Computed values

fergusonite LuTaO$_4$(110) surface (C2/c), outermost layer LuO, subsurface O by r2SCAN => vertical relaxation of surface lutetium (negative towards the centre of the slab) -0.32 Å, vertical relaxation of surface oxygen (negative towards the centre of the slab) 0.15 Å
chalcopyrite CuAlS$_2$ (I$\bar{4}$2d), +2% (110) biaxial strain, out-of-plane dimension fixed by PBEsol => median optical transition energy 5.848 eV, elastic strain energy 8.840 meV per atom, ⟨σ$_∥$⟩ (tension positive) 3.892 GPa
LaNb$_2$Ir$_2$ (I4/mmm) by r2SCAN => magnitude of C$_Q$(Nb) 61.3 MHz, highest NQR transition frequency for Nb 10.2 MHz
SrCaCu$_2$Ge$_2$ (P$\bar{3}$m1) by r2SCAN => reflectivity at 450 nm 54 %, reflectivity at 550 nm 65 %, reflectivity at 633 nm 57 %, reflectivity at 650 nm 55 %
LaZrAl$_4$ (F$\bar{4}$3m) by r2SCAN => plasma frequency ω$_p$ 2.68 eV, v$_F$,rms 4.23 ×10⁵ m/s, ρ$_0$ × λ 29.7 ×10⁻¹⁶ Ω m²
Sr$_3$Cu$_2$Zn$_4$ (P$\bar{6}$m2) by r2SCAN => plasma frequency ω$_p$ 4.89 eV, v$_F$,rms 5.97 ×10⁵ m/s, ρ$_0$ × λ 14.2 ×10⁻¹⁶ Ω m², ħω_p,min 3.39 eV, maximum plasma frequency 5.49 eV, resistivity scaling figure of merit ρλ for the best axis 11.2 ×10⁻¹⁶ Ω m²
Ag4Zn3 (I4/mmm), (100) surface, 7.6 Å film by HISS (remark: doubtful: it includes the strain energy of another functional's geometry) => surface formation energy 1.05 J m-2
MgMoRu$_2$ (P4/mmm) by r2SCAN => calculated E$_g$ 0.00 eV
Ni4CuAl3 (Pmmm) by r2SCAN => bulk modulus 180 GPa
WN$_2$ (Fd$\bar{3}$m) by r2SCAN => B/G 4.66, longitudinal sound velocity v$_L$ 6.07 km s⁻¹, transverse speed of sound 2.48 km s⁻¹, mean sound velocity v$_m$ 2.81 km s⁻¹, Θ$_D$ 284 K, minimum phonon thermal conductivity 0.71 W/(m K)
Ta$_2$VFe (P4/mmm) by r2SCAN (remark: doubtful) => electronic DOS in a window of about ±0.4 eV centered on the Fermi energy 0.773 states/eV per atom, spin polarization ratio near the Fermi energy 14.07 %, max. atomic spin moment m$_s$ 1.447 μB
AgBi$_2$RuO$_8$ (Cmmm) by r2SCAN => lattice vibrational free energy at 50 K 55 meV per atom, lattice vibrational free energy at 100 K 53 meV per atom, lattice vibrational free energy at 200 K 42 meV per atom, lattice vibrational free energy at 298 K 22 meV per atom, lattice vibrational free energy at 600 K -77 meV per atom, lattice vibrational free energy at 1000 K -265 meV per atom
HfTiS$_4$ (I$\bar{4}$) by LDA+SOC => electron effective mass m* 1.23 m₀
Zr$_4$Fe$_4$Si$_7$ (I4/mmm) by r2SCAN => lattice vibrational free energy at 50 K 47 meV per atom, lattice vibrational free energy at 100 K 46 meV per atom, lattice vibrational free energy at 200 K 35 meV per atom, lattice vibrational free energy at 298 K 15 meV per atom, lattice vibrational free energy at 600 K -85 meV per atom, lattice vibrational free energy at 1000 K -277 meV per atom
Sr$_2$NiPtO$_6$ (P2$_1$/c) by r²SCAN+U => theoretical density 7.11 g/cm^3
AgAuSe (C2/m) by r2SCAN => ε$_2$ at 0.5 eV excluding the intraband (Drude) term 5.1, ε$_2$ at 0.75 eV excluding the intraband (Drude) term 3.3, ε$_2$ at 1 eV excluding the intraband (Drude) term 1.5, ε$_2$ at 1.25 eV excluding the intraband (Drude) term 1.1, ε$_2$ at 1.5 eV excluding the intraband (Drude) term 2.0, ε$_2$ at 2 eV excluding the intraband (Drude) term 6.4